Calculated properties

Crystal	Symmetry	Method	Remark	Result
Co4PtNi	P6/mmm, no. 191	PBEsol+DMFT	-	linear specific heat coefficient γ 161.52 mJ/(mol K²)
Ca2NiRh3Ge4	P-4m2	r2SCAN	-	energy above hull (E_hull) 106 meV atom⁻¹; cohesive energy (E_coh) 4.75 eV atom⁻¹; DOS at the Fermi level 0.58 per eV per atom; bare linear specific-heat coefficient γ_b 13.6 mJ/(mol K²); ρ_calc 6.99 g/cm³
ScMn2BC	Cmcm, no. 63	r2SCAN	-	energy above hull (E_hull) 43 meV atom⁻¹; cohesive energy (E_coh) 5.27 eV atom⁻¹; DOS at the Fermi level 0.41 per eV per atom; bare linear specific-heat coefficient γ_b 4.85 mJ/(mol K²); ρ_calc 5.42 g/cm³
Ag2Au3Zn4	C2/m, no. 12	r2SCAN	-	energy above hull (E_hull) 15 meV atom⁻¹; cohesive energy (E_coh) 2.60 eV atom⁻¹; DOS at the Fermi level 0.25 per eV per atom; bare linear specific-heat coefficient γ_b 5.31 mJ/(mol K²); ρ_calc 12.45 g/cm³; E_form (SOC) -0.169 eV atom⁻¹
Ba2CaBi2	Pnma	r2SCAN+rVV10, harmonic, at constant volume	-	C_v (r2SCAN, harmonic, T = 298 K) 122.5 J/(mol K)
NaSr2OsO6	P21/c	r2SCAN	-	energy above hull (E_hull) 0.0 meV atom⁻¹; cohesive energy (E_coh) 5.16 eV atom⁻¹; DOS at the Fermi level 0.20 per eV per atom; bare linear specific-heat coefficient γ_b 4.6 mJ/(mol K²); ρ_calc 6.01 g/cm³; E_form (SOC) -2.184 eV atom⁻¹
amorphous W80Si20	-	r2SCAN	a learned potential made the glass	DOS at the Fermi level 0.56 per eV per atom; bare band specific-heat coefficient γ_b 1.6 ×10⁻⁴ k_B/K per atom
ErTiSi	P4/nmm	PBEsol+DMFT	-	linear specific heat coefficient γ 8.028 mJ/(mol K²)
La2NiCuZn4	Amm2, no. 38	r2SCAN	-	energy above hull (E_hull) 11 meV atom⁻¹; cohesive energy (E_coh) 3.14 eV atom⁻¹; DOS at the Fermi level 0.35 per eV per atom; bare linear specific-heat coefficient γ_b 6.56 mJ/(mol K²); ρ_calc 7.34 g/cm³
Ga2GeO5	P2/m, no. 10	PET-MAD, harmonic, at constant volume, on a structure that the potential relaxed and DFT didn't	-	harmonic heat capacity at 298 K by a learned potential 143.2 J/(mol K)
LaZrNi8B2	P6/mmm, no. 191	r2SCAN	-	energy above hull (E_hull) 11 meV atom⁻¹; cohesive energy (E_coh) 5.35 eV atom⁻¹; DOS at the Fermi level 0.46 per eV per atom; bare linear specific-heat coefficient γ_b 13.0 mJ/(mol K²); ρ_calc 8.20 g/cm³
GaCrF6	R-3, no. 148	r2SCAN+U	-	S_vib(50 K) 7.2 J/(mol K); S_vib(100 K) 35.2 J/(mol K); S_vib(200 K) 102.4 J/(mol K); S_vib(298 K) 160.8 J/(mol K); S_vib(600 K) 283.2 J/(mol K); S_vib(1000 K) 381.6 J/(mol K)